triclinic C17H13ClN4O (space group P-1, no. 2) by r2SCAN+rVV10 shifted to the HSE06 gap -> computed onset above band gap 0.05 eV, onset of direct absorption at 10 per μm 2.79 eV, direct absorption at 589 nm 0.00 per μm, efficiency of an ideal solar cell 0.5 μm thick by direct absorption 7.4 %
monoclinic potassium sodium iridium oxide (K2Na2IrO4) (space group P2_1/c, no. 14) by r2SCAN shifted to the HSE06 gap -> computed onset above band gap 0.01 eV, direct absorption at 589 nm 0.00 per μm, efficiency of an ideal solar cell 0.5 μm thick by direct absorption 7.2 %
SrLaAgTe2Se (space group Cmcm) by r2SCAN+rVV10 shifted to the HSE06 gap -> computed onset above band gap 0.54 eV, onset of direct absorption at 10 per μm 2.73 eV, direct absorption at 589 nm 0.53 per μm, efficiency of an ideal solar cell 0.5 μm thick by direct absorption 14.2 %
tetragonal niobium vanadium oxide (Nb2VO6) (space group P4_2/mnm, no. 136) by r2SCAN+U shifted to the HSE06 gap -> computed onset above band gap 0.12 eV, onset of direct absorption at 10 per μm 1.26 eV, direct absorption at 589 nm 40 per μm, efficiency of an ideal solar cell 0.5 μm thick by direct absorption 25.8 %
Rb3Dy3ZrS8 (space group R-3m) by r2SCAN+rVV10 shifted to the HSE06 gap (remark: 4f levels left out) -> computed onset above band gap 0.28 eV, onset of direct absorption at 10 per μm 3.53 eV, direct absorption at 589 nm 0.00 per μm, efficiency of an ideal solar cell 0.5 μm thick by direct absorption 4.3 %
triclinic barium vanadium oxide (BaV13O18) (space group P1, no. 1) by r2SCAN+U shifted to the HSE06 gap -> computed onset above band gap 0.16 eV, onset of direct absorption at 10 per μm 1.70 eV, direct absorption at 589 nm 43 per μm, efficiency of an ideal solar cell 0.5 μm thick by direct absorption 27.2 %
monoclinic Ba6TeSe2S3 (space group C2/m, no. 12) by r2SCAN+rVV10 shifted to the HSE06 gap -> computed onset above band gap 0.36 eV, onset of direct absorption at 10 per μm 3.19 eV, direct absorption at 589 nm 0.00 per μm, efficiency of an ideal solar cell 0.5 μm thick by direct absorption 7.2 %
monoclinic iron titanium oxide (Fe4Ti2O9) (space group Cc, no. 9) by r2SCAN+U shifted to the HSE06 gap -> computed onset above band gap 0.10 eV, onset of direct absorption at 10 per μm 1.79 eV, direct absorption at 589 nm 2.6 per μm, efficiency of an ideal solar cell 0.5 μm thick by direct absorption 27.7 %
SrCu2TiS4 (space group I222) by r2SCAN shifted to the HSE06 gap -> computed onset above band gap 0.01 eV, onset of direct absorption at 10 per μm 2.20 eV, direct absorption at 589 nm 7.2 per μm, efficiency of an ideal solar cell 0.5 μm thick by direct absorption 32.2 %
Cs2RhCl2F4 (space group I4/mmm) by r2SCAN shifted to the HSE06 gap -> computed onset above band gap 2.59 eV, onset of direct absorption at 10 per μm 5.02 eV, direct absorption at 589 nm 0.17 per μm, efficiency of an ideal solar cell 0.5 μm thick by direct absorption 2.8 %
Cs3KAg2As2 (space group Pm) by r2SCAN+rVV10 shifted to the HSE06 gap -> computed onset above band gap 0.25 eV, onset of direct absorption at 10 per μm 2.33 eV, direct absorption at 589 nm 3.0 per μm, efficiency of an ideal solar cell 0.5 μm thick by direct absorption 23.2 %
Bi3InSe6 (space group R3m) by r2SCAN+rVV10 shifted to the HSE06 gap -> computed onset above band gap 0.49 eV, onset of direct absorption at 10 per μm 1.90 eV, direct absorption at 589 nm 15 per μm, efficiency of an ideal solar cell 0.5 μm thick by direct absorption 22.2 %